compound  symmetry  functional  Rashba coupling strength α$_{R}$ at the bottom of the conduction band in r2SCAN [eV Å]  uniaxial spin fraction at the CB edge (r2SCAN) [%]  r²SCAN-calculated overall uniaxial share of spin polarisation at the conduction band edge [%]  valley splitting Δ$_{v}$ of the valence band edge at the r²SCAN level [meV]
monoclinic Bi2 Cl1 I5  Cm, No. 8  r²SCAN with spin-orbit coupling  0.09  96  77  0.000